When γ-phosphorus(V) nitride is calculated with DFT (r2SCAN), the highest vibration at Γ, without the longitudinal shift is 1194 cm⁻¹, the scattering efficiency of the strongest Raman line between 700 and 1400 cm⁻¹ is 114.4 10⁻⁹ per cm and steradian, the share of the strongest Raman line between 700 and 1400 cm⁻¹ in the spectrum's area is 16 % and the scattering efficiency of all the Raman lines between 700 and 1400 cm⁻¹, longitudinal ones aside is 252.8 10⁻⁹ per cm and steradian.
When interstitial Ag in amorphous Hf2Si2O5N2 (mean over sites, Fermi level at the valence band's top, against fcc Ag) is calculated with DFT (r2SCAN) (remark: the same calculation in HSE06 failed its lab check in oxides; a learned potential made the glass), the formation energy (charge +2) is -0.40 eV, the formation energy (charge +1) is -0.36 eV, the formation energy (charge 0) is 2.30 eV and the formation energy (charge -1) is 4.95 eV.
We ran DFT (r2SCAN) on Gd2TiMoO8 in I-4 and found that its quadrupole coupling size (Mo) is 5.14 MHz and its highest NQR line (Mo) is 1.54 MHz.
When Al2C in P-3m1 is calculated with BEEF-vdW, the lowest optical phonon at the zone centre (negative if imaginary) is 283.1 cm⁻¹.